Simulation summary

Q: What does DFT (r2SCAN) give for CaRhSi (P4/nmm)?
A: The unit-cell volume is 117.2 Å³, the number of formula units Z is 2 and the volume per atom is 19.53 Å³.

Q: What does PET-OMAD-S (machine-learned potential) give for double perovskite cesium sodium scandium chloride?
A: The unit-cell volume (40 atoms) is 1131 Å³.

Task: estimate the PET-OMAD-S (machine-learned potential) result for trigonal magnesium silver telluride (MgAg$_2$Te$_2$) (P$\bar{3}$m1).
Answer: unit-cell volume 121.7 Å³, number of formula units Z 1 and volume per atom 24.34 Å³

Q: What does PET-OMat-S (machine-learned potential) give for tetragonal tetrapalladium sulfide (P$\bar{4}$2$_1$c)?
A: The unit-cell volume is 151.8 Å³ and the number of formula units Z is 2.

Task: estimate the DFT-PBE result for periclase (magnesium monoxide).
Answer: unit-cell volume (8 atoms) 76.96 Å³

Task: estimate the r²SCAN+rVV10 result for rhombohedral manganic chloride (R$\bar{3}$).
Answer: unit-cell volume (hexagonal axes, Z = 6) 542.7 Å³

Task: estimate the rev-vdW-DF2 result for HfTi2S2Se4 (P3m1).
Answer: unit-cell volume 195.7 Å³ and number of atoms in the cell 9

Q: What does DFT (r2SCAN) give for monoclinic PbCuSbTe$_3$ (P2$_1$/m)?
A: The unit-cell volume (Z = 2) is 366.5 Å³ and the volume per atom is 30.54 Å³.

Q: What does r²SCAN+U give for rhombohedral magnesium manganese oxide (Mg$_5$Mn$_3$O$_8$) (R$\bar{3}$m)?
A: The unit-cell volume (hexagonal axes) is 476.6 Å³, the number of atoms in the cell is 48 and the volume per atom is 9.930 Å³.

Task: estimate the HSEsol result for tetragonal Zr-Al-Ga compound ZrAl$_2$Ga (I4/mmm).
Answer: unit-cell volume (Z = 2) 137.1 Å³ and volume per atom 17.14 Å³

Task: estimate the DFT-PBEsol result for monoclinic Al-Mo compound Al$_2$Mo$_5$ (C2/m).
Answer: unit-cell volume (14 atoms) 212.5 Å³

Q: What does GFN1-xTB (tight binding) give for tetragonal In$_6$P$_5$As (P$\bar{4}$m2)?
A: The unit-cell volume is 322.1 Å³, the number of formula units Z is 1 and the volume per atom is 26.84 Å³.

Task: estimate the DFT (r2SCAN) result for tetragonal Ac-Fe-Al compound AcFe$_4$Al$_8$ (I4/mmm).
Answer: unit-cell volume (Z = 2) 408.5 Å³

Q: What does r²SCAN+rVV10 give for Si2H2Cl4 (P21/c)?
A: The unit-cell volume (16 atoms) is 361.5 Å³.

Q: What does DFT-PBEsol give for trigonal Ge$_3$C (P3m1)?
A: The unit-cell volume is 136.7 Å³ and the number of formula units Z is 2.

Task: estimate the r²SCAN+D3(BJ) result for MgAg2F12 (P-4m2).
Answer: unit-cell volume 216.2 Å³ and number of atoms in the cell 15

Task: estimate the r²SCAN+D3(BJ) result for trigonal Pt$_4$S$_2$Se$_3$Te$_3$ (P3m1).
Answer: unit-cell volume 260.5 Å³, number of formula units Z 1 and volume per atom 21.71 Å³

Q: What does r²SCAN+rVV10 give for HfCo3B2 (P6/mmm)?
A: The unit-cell volume is 59.76 Å³ and the number of formula units Z is 1.

Task: estimate the DFT (LDA) result for β-TaNO.
Answer: unit-cell volume (Z = 4) 125.1 Å³ and volume per atom 10.43 Å³

Q: What does r²SCAN+rVV10 give for orthorhombic sodium lithium zinc bromide (NaLiZnBr$_4$) (Pna2$_1$)?
A: The unit-cell volume (28 atoms) is 811.7 Å³.

Task: estimate the DFT (r2SCAN) result for URhSn (P-62m).
Answer: unit-cell volume 192.5 Å³ and number of formula units Z 3

Task: estimate the DFT (r2SCAN) result for HfTaSb (I4/mmm).
Answer: unit-cell volume 249.0 Å³, number of atoms in the cell 12 and volume per atom 20.75 Å³

Task: estimate the PBE+U result for cubic calcium chromium cobalt oxide (CaCr$_3$Co$_4$O$_{12}$) (Im$\bar{3}$).
Answer: unit-cell volume 395.2 Å³ and number of atoms in the cell 40

Task: estimate the DFT (LDA) result for tetragonal Sb$_2$O$_2$Te (I4/mmm).
Answer: unit-cell volume (10 atoms) 178.6 Å³